Cs₃Ga₇Ge₆As₄ (F4̄3m) by r²SCAN+rVV10 => incompressibility 56 GPa
TiNb2O7 (Cm) by r²SCAN => distance to the convex hull 8 meV per atom, cohesive energy Ec 6.76 eV atom⁻¹, mass density 4.29 g/cm3 [measured: TiNb2O7 (monoclinic, C2/m): density = 4.34 g/cm³]
AgCrTiS₄ (P2) by r²SCAN => hole effective mass at 7° from the normal to the bc plane 0.22 m₀, m* of holes at 7° from the c-axis 0.72 m₀, hole effective mass along the b axis 0.87 m₀
spinel ZnCr₂O₄(100)/hexagonal BeO(101̄0) by r²SCAN+rVV10 => shortest distance across the interface 1.61 Å
P4/mbm Nb3Si2(100) on Fm-3m Co(100) by r²SCAN+rVV10 => interfacial work of separation 4.10 J/m^2, shortest distance across the interface 2.32 Å, contact potential difference V_CPD -0.98 eV
LiCuSe (Pnma) by r²SCAN shifted to the HSE06 gap => long-wavelength limit of the optical refractive index n∞ 2.74, high-frequency dielectric constant 7.52, refractive index at 589 nm 3.07, birefringence in the long-wavelength limit 0.069, birefringence Δn at 589 nm 0.151, lowest photon energy with direct absorption coefficient α_dir ≥ 1 μm⁻¹ 1.85 eV
Au₂CuZn₄ (R3̄m) by HSE06 (remark: doubtful: it includes the strain energy of another functional's geometry) => formation enthalpy -0.18 eV atom⁻¹
Zr₄C₂SbS (P6̄m2) by r²SCAN (remark: metallic, and in good metals electrons carry most of the heat) => electronic thermal conductivity κe at 300 K estimated using the Wiedemann-Franz law 22 W/m-K, B/G 1.95, longitudinal wave velocity 6.25 km/s, shear wave velocity 3.45 km/s, average speed of sound 3.84 km/s, TD 447 K, minimum lattice thermal conductivity 1.1 W/m-K
C₆H₁₂N₂O₄ (P2₁) by r²SCAN+rVV10 => hole effective mass along the b axis 7.4 m₀, hole effective mass at 8 degrees from the direction perpendicular to the ab plane 11 m₀, effective mass of holes at 8° to the a-axis 45 m₀
Li4InTaO6 (C2) by r²SCAN => average electron effective mass 1.00 m₀
CaZn₂Ga (R3̄m), same cell size and shape as CaCu₂Ga by TM => theoretical bandgap energy 0.00 eV
V₂S₃ (P1̄) by r²SCAN => mass density 3.82 g/cm3 [measured: V2S3 (phase not stated): density = 4.72 g/cm³ (294 K)]
NiPt₂Sn₄ (R3̄m) by r²SCAN => lightness (L*) 80, CIELAB a* -1, CIELAB yellow-blue coordinate b* -2, CIE 1976 a,b chroma 2
FeSeS (Pmn2₁) by r²SCAN => highest lattice vibrational frequency 434 cm^-1, zone-center wavenumber νLO of the highest longitudinal mode 434 cm^-1, average phonon wavenumber 268 cm^-1, Debye temp. (from avg. phonon frequency) 514 K, maximum phonon gap 6 cm^-1, zero-point energy 49.8 meV per atom
AgMg₂AlSe₄ (I4̄2m), (0 0 1) facet, top layer a half layer of Mg, then 2 Se by r²SCAN+rVV10 => E_surf 0.75 J/m^2
GdHBrCl (P6̄m2) by r²SCAN+rVV10 => volume 21.3 Å³/atom
NbMoRh₆ (P4/mmm) by r²SCAN => Mo quadrupolar coupling magnitude 0.400 MHz, maximum molybdenum nuclear quadrupole resonance (NQR) frequency 0.120 MHz
K2VTe3 (P-1) by HSE06 => theoretical bandgap energy 1.40 eV
Si-ended caesium chloride-structured RuSi(111)/Ir(111) interface by r²SCAN+rVV10 (remark: this method failed its lab check) => interfacial work of separation 4.23 J/m^2, effective work of adhesion min(W_sep, 2γ_metal) 4.23 J/m^2, contact angle (CA) 63 degrees
Pd₈Sb₂Se (C2/m) by r²SCAN => density of states at the Fermi level with spin-orbit coupling 0.38 per eV per atom
In₇P₃As₄ (R3m) by PBEsol => lowest zone-center optical phonon frequency (negative if imaginary) 25.91 cm^-1, lattice thermal conductivity at 300 K, averaged over x, y and z 18.70 W/m-K, phonon thermal conductivity perpendicular to the c-axis at 300 K 19.81 W/m-K, κl,avg (300 K, no isotope scattering) 18.74 W/m-K
Sc2ZrPt3 (Cmmm) by r²SCAN => mean Bader charge on scandium atoms 1.68 e, mean Bader charge on zirconium atoms 1.78 e, mean Bader charge on platinum atoms -1.71 e
Zr₂SiSe (Cmcm) by r²SCAN => mass density 6.31 g/cm3, energy relative to competing phases 42 meV per atom, cohesive energy Ec 5.86 eV atom⁻¹, DOS(EF) 0.44 per eV per atom
Sb3N5 (C2/c) by PBEsol => volume 17.3 Å³/atom